DFT results

formula, symmetry, theory, remark, "E − E(Pm order, 57% unlike pairs) [meV atom⁻¹]"
BaSrCuAsO, P-1, r²SCAN+D4, doubtful: a label or description may not fit the structure that was computed, 5.155